DFT results

Task: estimate the r²SCAN+rVV10 result for AgCuGeTe3 (space group Cc).
Answer: total magnetic moment 0.00 μB per formula unit

Q: What does TPSS give for cubic CdNi3O4 (space group Pm-3m) (remark: another spin order may be lower)?
A: The total magnetic moment is 5.99 μB per formula unit.

Task: estimate the r²SCAN result for rhombohedral C4Hf3Ta (space group R-3m).
Answer: total magnetic moment 0.00 μB per formula unit

Q: What does r²SCAN give for Y2Ge (space group Pmma) (remark: the magnetic order is undecided)?
A: The total magnetic moment is 0.1 μB per formula unit.